At the r2SCAN level, a-Si21Zr79 (remark: a learned potential made the glass; this method failed its lab check) shows a κ_total(600 K) of 8.91 W m⁻¹ K⁻¹.
At the r²SCAN+U level, FeVO3 (P2_1/c, #14) shows a mean atomic volume of 9.8 Å^3/atom.
At the r2SCAN level, Sr2CuInO3S (P4/nmm, #129) (remark: has imaginary modes) shows a high-frequency relative permittivity of 4.93, a refractive index (RI) of 2.22, a birefringence magnitude of 0.108, a reflectivity below the band gap of 0.144, an optical polarizability of 17.6 Å³ per formula unit and a highest polar LO phonon frequency of 686 1/cm.
According to PBEsol, RuRh2Co2Al5 (Cm, #8) has a mean atomic volume of 12.4 Å^3/atom.